GaIrMg2Ba (P4/mmm, #123)
functional: r2SCAN
bulk modulus: 62 GPa

ZnLa (Pmma, #51)
functional: r2SCAN
quadrupole coupling size (Zn): 1.50 MHz
highest NQR line (Zn): 0.414 MHz

EuNa4Ge2S6 (C2, #5)
functional: r2SCAN
magnetisation: 0.28 T

TaW2C2 (R-3m)
functional: r2SCAN
net moment: 0.00 μB per atom

RuCuAl4 (P4/mmm), (101) surface, 13.4 Å film
functional: LDA
work function: 4.48 eV

TiHoO3Cl (C2/m, #12)
functional: r2SCAN+rVV10
bulk modulus: 110 GPa

AuIrI4 (C2/c)
functional: r2SCAN+rVV10
mean Bader basin volume (Au): 33.1 Å³
mean Bader basin volume (Ir): 18.5 Å³
mean Bader basin volume (I): 39.8 Å³

a-Hf0.79Ba0.12Al0.09O1.83
functional: r2SCAN
remark: a learned potential made the glass
static dielectric constant: 17.148

FeOF (P42/m)
functional: r2SCAN+U
bulk modulus: 147 GPa

(210) AlFe surface (P4/mmm, #123)
functional: r2SCAN
surface energy: 2.06 J/m²

In3AsS3 (Cm, #8)
functional: r2SCAN+rVV10
lattice thermal conductivity along a at 300 K by the Boltzmann equation in r2SCAN: 2.20 W/(m K)
lattice thermal conductivity along b at 300 K by the Boltzmann equation in r2SCAN: 3.80 W/(m K)
lattice thermal conductivity along c at 300 K by the Boltzmann equation in r2SCAN: 1.66 W/(m K)
free path beyond which half of the heat is carried at 300 K by the Boltzmann equation in r2SCAN: 28.8 nm
mean lattice thermal conductivity with one isotope of each element at 300 K by the Boltzmann equation in r2SCAN: 2.49 W/(m K)
share of the heat-carrying phonons' scattering that is by four-phonon collisions at 300 K by the Boltzmann equation in r2SCAN: 36.0 %

Sn3CuBa (I4mm, #107)
functional: r2SCAN
lattice constant a: 4.946 Å
lattice constant c: 11.01 Å
density: 6.870 g/cm³
mean distance to the nearest neighbour: 2.862 Å
mean distance from Sn to its nearest neighbour: 2.681 Å

UK2Br6 (P-31m, #162)
functional: HSE06
theoretical layer band gap: 3.18 eV

AgZrHfMg (P4mm, #99)
functional: r2SCAN
bulk modulus: 82 GPa

TaLiF6 (R-3, #148)
functional: r2SCAN
mean Bader basin volume (Li): 2.9 Å³
mean Bader basin volume (Ta): 8.6 Å³
mean Bader basin volume (F): 15.5 Å³

ReW3MoS9Te (Cm, #8)
functional: HSE06+D3(BJ)
net moment: 0.07 μB per atom

ordered AgGaTe0.5S1.5 (C2, #5)
functional: HSE06
mean distance from S to its 4 nearest neighbours: 2.452 Å
mean distance from Te to its 4 nearest neighbours: 2.686 Å

BiAl(BO3)2 (C2)
functional: r2SCAN
depth of the self-trapped electron's level: 2.25 eV
electron self-trapping energy: 0.83 eV

Al2In9Sr3 (Immm, #71)
functional: r2SCAN
states at the Fermi level: 0.36 per eV per atom

Ba3S4I2 (C2/c, #15), Te(I), equilibrated with the crystal's decomposition phases
functional: r2SCAN+rVV10 with HSE06 band edges
formation energy with Fermi level in mid gap: 0.52 eV

Cs2ZrF6 (P-3m1), Sc on Zr's site
functional: r2SCAN with HSE06 band edges
remark: further charges may be stable
zero phonon line (electron capture at charge 0): 5.69 eV
relaxation energy (electron capture at charge 0): 2.68 eV
mean phonon energy (electron capture at charge 0): 49 meV
lower bound on the Huang Rhys factor (electron capture at charge 0): 54.7
classical barrier to nonradiative capture (electron capture at charge 0): 0.85 eV
emission peak if radiative (electron capture at charge 0): 3.02 eV

Al3NiY3Ge2 (P-62m, #189)
functional: r2SCAN
elongation of the equilibrium shape: 1.27
flatness of the equilibrium shape: 1
share of the equilibrium shape on its main form of face: 49 %
mean surface energy of the equilibrium shape: 1.244 J/m²
formation energy of a 5 nm particle: -0.619 eV per atom
sphericity of the equilibrium shape: 0.95

Sn3Au8Ba3 (C2/m, #12)
functional: r2SCAN
resistivity times mean free path along worst axis: 29.1 ×10⁻¹⁶ Ω m²

(-111) BaSb2F12 surface (P-1, #2), F termination above a half layer of F, F, Sb, F, 2 F and Ba, from the bulk band edges
functional: r2SCAN+rVV10
surface ionization energy: 10.77 eV